Sr4Mg3Zn (P4/mmm, #123) by r²SCAN => energy above the convex hull 42 meV/atom, E_coh 1.79 eV/atom, D(EF) 0.81 per eV per atom, Sommerfeld constant without mass enhancement 15.20 mJ/(mol K²), mass density 2.91 g/cm^3
Sb (I41/amd) by r²SCAN+rVV10 => energy above the convex hull 159 meV/atom, E_coh 2.64 eV/atom, D(EF) 0.51 per eV per atom, Sommerfeld constant without mass enhancement 1.20 mJ/(mol K²), mass density 7.06 g/cm^3, formation energy E_f calculated with spin–orbit coupling (SOC) 0.161 eV/atom [measured: Sb (R-3m): cohesive energy = 262 kJ/mol, or 2.72 eV per atom (atomisation energy); Sb (amorphous, IV explosive): formation enthalpy = 2.54 kcal/mol (298 K); Sb (hexagonal, R-3m): density = 6.69 g/cm³ (293 K); Sb (rhombohedral, R-3m): Sommerfeld coefficient = 0.105 mJ/(mol K²)]
Ca2Rh2Zn3 (C2/m, #12) by r²SCAN => energy above the convex hull 16 meV/atom, E_coh 3.26 eV/atom, D(EF) 0.42 per eV per atom, Sommerfeld constant without mass enhancement 6.86 mJ/(mol K²), mass density 5.98 g/cm^3
CrN (I41md, #109) by r²SCAN => energy above the convex hull 360 meV/atom, E_coh 4.64 eV/atom, D(EF) 0.23 per eV per atom, Sommerfeld constant without mass enhancement 1.08 mJ/(mol K²), mass density 6.64 g/cm^3 [measured: CrN (fcc, Fm-3m): density = 6.12 g/cm³; CrN (rock-salt, Fm-3m): cohesive energy = 5.15 eV per atom]
K5Ni3N3 (P-62m) by r²SCAN => energy above the convex hull 0.0 meV/atom, E_coh 3.11 eV/atom, D(EF) 0.27 per eV per atom, Sommerfeld constant without mass enhancement 7.2 mJ/(mol K²), mass density 2.88 g/cm^3
CaNiGeN (P4/nmm, #129) by r²SCAN => energy above the convex hull 0.0 meV/atom, E_coh 4.59 eV/atom, D(EF) 0.26 per eV per atom, Sommerfeld constant without mass enhancement 2.40 mJ/(mol K²), mass density 5.23 g/cm^3
Au2NiAl (P4mm, #99) by r²SCAN => energy above the convex hull 62 meV/atom, E_coh 4.05 eV/atom, D(EF) 0.34 per eV per atom, Sommerfeld constant without mass enhancement 3.20 mJ/(mol K²), mass density 13.53 g/cm^3, formation energy E_f calculated with spin–orbit coupling (SOC) -0.285 eV/atom
Ni3SnSe4 (C2, #5) by r²SCAN => energy above the convex hull 112 meV/atom, E_coh 3.68 eV/atom, D(EF) 0.34 per eV per atom, Sommerfeld constant without mass enhancement 6.40 mJ/(mol K²), mass density 5.94 g/cm^3, formation energy E_f calculated with spin–orbit coupling (SOC) -0.260 eV/atom